Computed values

TaN(110)/monolayer ZrSe₃ contact by r2SCAN+rVV10 (remark: the sheet didn't stay whole) => rigid work of separation 4.471 J/m2, out-of-plane spacing between the 2D layer and the electrode 2.148 angstrom, WF of the contact 4.393 eV, change in E_vac after adding the 2D layer 0.501 eV
aluminum orthoarsenate (AlAsO₄) in Cmmm by HSE06 hybrid DFT => theoretical band-gap energy 3.62 eV
YSbO₃ in R3m, under 1.5 GPa pressure by r2SCAN+D3(BJ)-ATM+SOC => volume 17.1 Å³ per atom
α-Mg3Bi2 in P-3m1, Co on Mg's site, site 2d at 1/3 2/3 0.37 by HSE06 hybrid DFT => (−/0) charge transition level above the VBM 0.09 eV, (−/0) charge transition level below the CBM 0.15 eV
RhSr₂BaO₅ in Immm by r2SCAN meta-GGA => separation of the two highest valence bands in the VBM spin channel 0.04 eV
Ta11TiSn2Pb2 in C2 by HSE06 hybrid DFT (remark: doubtful: it includes the strain energy of another functional's geometry) => energy relative to the composition-weighted average of Ti₆SnPb and Ta₆SnPb in their F4132 forms 3.911 meV per atom
B₀.₉₂₇Ga₀.₀₇₃As in F4̄3m, random solid solution by r2SCAN meta-GGA => formation energy per atom -0.08 eV per atom
trilithium niobate (Li₃NbO₄) in I4̄2m, using the Li₃VO₄ cell parameters by HSE06 hybrid DFT => theoretical band-gap energy 7.12 eV
PtTe in R-3m, neutral Pt vacancy, Pt-rich by r2SCAN+rVV10 => formation energy E_f 2.06 eV
SrMg2As2 in P-3m1, C on As's site by r2SCAN+rVV10 with HSE06 band edges (remark: further charges may be stable) => (−/0) charge transition level above the VBM 0.51 eV, (−/0) charge transition level below the CBM 1.44 eV
GaLaBaSe₄ in P2₁/m by r2SCAN+rVV10 => unsigned quadrupole coupling constant (QCC) of La 46.5 MHz, highest-frequency La NQR line 8.94 MHz, electric field gradient V_zz at Ga -1.15 ×10²¹ V/m², (V_xx − V_yy)/V_zz at the Ga site 0.20, unsigned quadrupole coupling constant (QCC) of Ga 4.74 MHz, highest-frequency Ga NQR line 2.39 MHz
NaK₆F₈ in P3̄1m by r2SCAN meta-GGA => saturation magnetization 0.043 T, DOS spin polarization at E_F -100 %
ScY₃P₄ in P2/c by r2SCAN meta-GGA => second-order elastic constant C44 76.3 GPa, second-order elastic constant C55 76.1 GPa, second-order elastic constant C66 63.9 GPa, second-order elastic constant C15 -17.1 GPa, second-order elastic constant C25 16.8 GPa, second-order elastic constant C35 -0.1 GPa
Be₈SiC₅ in P4̄m2 by r2SCAN meta-GGA => bulk modulus K 210 GPa
Ti₃CS in Cmcm by r2SCAN meta-GGA => average partial charge on titanium by Bader partitioning 1.28 e, average partial charge on carbon by Bader partitioning -2.14 e, average partial charge on sulfur by Bader partitioning -1.69 e
PdPbCl₄ in I4̄m2 by r2SCAN+rVV10 => E_hull 69 meV per atom, atomisation energy per atom 3.15 eV per atom, ρ 4.58 g/cm^3, formation energy per atom including spin-orbit coupling -0.965 eV per atom
wurtzite GaN in P63mc, C on Ga's site next to Fe on Ga's site by HSE06 hybrid DFT (remark: shallow levels aren't counted) => highest stable q 2 e, minimum stable charge 0 e
C₁₈H₂₂Cl₄N₆O₄Pt in P1̄ by r2SCAN+rVV10 => theoretical band-gap energy 2.20 eV
NdGaC in C2/m by anisotropic Eliashberg theory in r2SCAN => superconducting transition temperature from anisotropic Eliashberg theory with the r2SCAN functional 0.0 K
SnAl₅Sr₄ in Amm2 by SevenNet-0 (machine-learned potential) => minimum optical phonon frequency ω_min at the Γ point (imaginary modes negative) 28.30 cm⁻¹
CeNi2F8 in C2/m by r2SCAN+U => effective mass of electrons 47.00 mₑ
Ga₂PtPd₉ in P4/mmm by r2SCAN meta-GGA => mean Bader basin volume V_Bader of Pd 15.1 Å3, mean Bader basin volume V_Bader of Pt 17.1 Å3, mean Bader basin volume V_Bader of Ga 11.8 Å3
Yb₂NaF₇ in Cmm2 by r2SCAN meta-GGA => electric field gradient V_zz at Na 2.70 ×10²¹ V/m², (V_xx − V_yy)/V_zz at the Na site 0.53, unsigned quadrupole coupling constant (QCC) of Na 6.78 MHz, highest-frequency Na NQR line 3.54 MHz
Al₂PtPdBa in P4/nmm by r2SCAN meta-GGA => ε″ (interband, 3 eV) 5.0, ε″ (interband, 5 eV) 5.2
non-crystalline Hf₀.₄₇Si₀.₂₄La₀.₁₇Y₀.₁₂O₁.₅₄N₀.₂₁ by r2SCAN+rVV10 (remark: a learned potential made the glass) => mass density 6.830 g/cm^3, Young's modulus 110.336 GPa, mean cation coordination number 5.782, mean bond length ⟨d⟩ 2.148 angstrom, formation energy -3.320 eV per atom
DyPdIn in P-62m by r2SCAN meta-GGA => plasma energy ħω_p 3.8 eV, r.m.s. band velocity at the Fermi level 0.35 ×10⁶ m/s, ħω_ln 9.5 meV, α²F(ω)/ω-weighted RMS phonon energy 11 meV, Eliashberg function moment 2∫ω α²F(ω) dω 100 meV², energy below which phonons contribute 50% of the EPC constant λ 10 meV
C₁₀H₁₂BN₃O₂ in Pc by r2SCAN+rVV10 => effective mass of electrons 3.80 mₑ
Ca₂BaTe₃ in P3̄m1 by r2SCAN+rVV10 shifted to the HSE06 gap => ordinary refractive index at 589 nm 2.59, c-axis refractive index at 589 nm 2.62
C₁₄H₉Cl₂N in P1̄ by r2SCAN+rVV10 => second-order elastic constant C45 1.4 GPa, second-order elastic constant C46 -1.4 GPa, second-order elastic constant C56 1.5 GPa
Ti7SiN8 in Fm-3m by r2SCAN meta-GGA => superconducting gap Δ 2.0 meV, superconducting gap spread 45 %, London penetration length 49 nm, coherence length 27 nm, phonon-enhanced Sommerfeld coefficient 32 mJ/(K² mol of formula units), total density of states at E_F (spin up + spin down) 0.48 per eV per atom
a-Co₇₆Zr₇P₁₇ by r2SCAN meta-GGA (remark: a learned potential made the glass) => specific heat capacity in the harmonic approximation at 100 K 0.229 J g⁻¹ K⁻¹, specific heat capacity in the harmonic approximation at 150 K 0.314 J g⁻¹ K⁻¹, specific heat capacity in the harmonic approximation at 200 K 0.359 J g⁻¹ K⁻¹, specific heat capacity in the harmonic approximation at 250 K 0.385 J g⁻¹ K⁻¹, specific heat capacity in the harmonic approximation at room temperature 0.401 J g⁻¹ K⁻¹, specific heat capacity in the harmonic approximation at 400 K 0.418 J g⁻¹ K⁻¹
Y4Ru3Pt in P4/mmm by r2SCAN meta-GGA => ε″ (interband, 3 eV) 9.9, ε″ (interband, 5 eV) 9.2